When sulfuryl chloride [Fdd2] (pressure: 2 GPa) is calculated with r2SCAN+D3(BJ), the volume strain εV is -12.29 %.